DFT results

Mn3MoO6 (space group R3)
functional: r²SCAN+U
mass density: 5.21 g/cm3
decomposition energy (negative if stable): 42 meV/atom

BaAl2ThO6 (space group P4/mmm)
functional: r2SCAN meta-GGA
mass density: 7.70 g/cm3
atomization energy per atom: 6.72 eV per atom

half-Heusler HfPtSn, non-spin-polarized
functional: r2SCAN meta-GGA
mass density: 12.80 g/cm3
atomization energy per atom: 6.19 eV per atom

NaCuFeF6 (space group C2)
functional: r2SCAN meta-GGA
mass density: 3.70 g/cm3
atomization energy per atom: 4.09 eV per atom

YNiGe2 (space group Immm)
functional: r2SCAN meta-GGA
mass density: 6.95 g/cm3
decomposition energy (negative if stable): 14 meV/atom
atomization energy per atom: 4.86 eV per atom
total DOS at the Fermi energy: 0.37 per eV per atom

Th2VS5 (space group Pbam)
functional: r2SCAN meta-GGA
mass density: 6.80 g/cm3
atomization energy per atom: 5.87 eV per atom

Hf5Sn2S12 (space group C2/m)
functional: r²SCAN+rVV10
mass density: 5.63 g/cm3
decomposition energy (negative if stable): 23 meV/atom

Sr2AsF (space group P4/nmm)
functional: r2SCAN meta-GGA
mass density: 4.48 g/cm3
decomposition energy (negative if stable): 63 meV/atom
atomization energy per atom: 4.20 eV per atom

In2SiH2Te2 (space group Imm2)
functional: r2SCAN meta-GGA
mass density: 4.46 g/cm3
decomposition energy (negative if stable): 79 meV/atom
atomization energy per atom: 2.86 eV per atom

TlS (space group Pnma)
functional: r2SCAN meta-GGA
mass density: 6.57 g/cm3
decomposition energy (negative if stable): 47 meV/atom
atomization energy per atom: 2.81 eV per atom
observed: TlS (tetragonal, I4/mcm): density = 7.61 g/cm³

Y8C3I9 (space group C2/m)
functional: r²SCAN+rVV10
mass density: 5.38 g/cm3
decomposition energy (negative if stable): 39 meV/atom
atomization energy per atom: 4.79 eV per atom
total DOS at the Fermi energy: 0.27 per eV per atom

hcp MoH
functional: r2SCAN meta-GGA
mass density: 9.24 g/cm3
decomposition energy (negative if stable): 10 meV/atom
atomization energy per atom: 3.97 eV per atom
total DOS at the Fermi energy: 0.38 per eV per atom